Calculated properties

| compound | space group | functional | result |
|---|---|---|---|
| TaNbS4 | Pm | r2SCAN+rVV10 | cell volume 118.3 Å³; number of formula units Z 1 |
| Cu₅Zn₆ | Immm | PET-OMAD-S (machine-learned potential) | cell volume 282.2 Å³; number of formula units Z 2; volume per atom 12.83 Å³ |